DFT results

r²SCAN run on SnGaPd4Ba2 [P-3m1] finished: volume-normalized absorption cross section of a small nanosphere in water (400–700 nm) = 31 μm²/μm³, volume-normalized absorption cross section of a small nanosphere in water (700–1350 nm) = 6.2 μm²/μm³
GGA-PBEsol run on HgBaSe2 [Pmc2_1] finished: enthalpy of formation = -1.17 eV/atom
HSEsol run on Mg2BeSeTe2 [Imm2], biaxial ε_∥ = +1.2%, (010) plane finished: calculated E_g = 2.51 eV
TASK run on HfMo2S8 [P-3m1] finished: hole effective mass m_h* harmonically averaged over directions = 0.753 mₑ
r²SCAN run on Ga2Ba3O6 [I4/mmm] finished: formation energy relative to the convex hull = 80 meV atom⁻¹, cohesion energy = 5.16 eV/atom, crystallographic density D_x = 6.33 g/cm^3
r²SCAN run on RuAsO4 [I4_1md], 300 K finished: κ_ph ∥ a = 12 W/m-K, phonon thermal conductivity along b = 12 W/m-K, lattice thermal conductivity along the c axis = 18 W/m-K
r²SCAN run on niobium monoxide [Pm-3m] (remark: without LO-TO splitting) finished: highest phonon wavenumber at q = 0 (without LO–TO splitting) = 494 1/cm
r2SCAN+rVV10 run on film of Ru5Si3 (010) on TiN (100) finished: separation work = 2.41 J m-2, d_min (film–substrate) = 1.91 angstrom, contact potential difference (CPD) = 1.77 eV
r2SCAN+rVV10 run on Rb2K2CdAs2 [R-3m] finished: density of states effective mass for electrons = 0.26 mₑ, CB effective density of states at 300 K = 3.4e+18 per cm³, CB1–CB2 separation = 1.96 eV, hole effective mass = 2.6 mₑ, hole DOS effective mass = 5.9 mₑ, valence band effective density of states N_v at 300 K = 3.6e+20 per cm³
r²SCAN run on NiCoB2 [Amm2] finished: D(E_F) = 0.28 per eV per atom
r²SCAN run on Zn2CdRbCsO4 [Cm] finished: V/N = 16.8 Å3/atom
r²SCAN run on Ag4Au [C2/m] finished: Ag 4d orbital occupancy per atom = 9.9, silver 4d band centre (filled states only, Fermi level at zero) = -4.73 eV, Au 5d orbital occupancy per atom = 9.8, gold 5d band centre (filled states only, Fermi level at zero) = -4.35 eV